Computed values

Li2BeSiTe4 (I-4) / r2SCAN+rVV10 / me* 0.62 m0
Ga2STe2 (R-3m), on the lattice of Sb2STe2 / hybrid DFT (HSE06) / computed E_gap 0.00 eV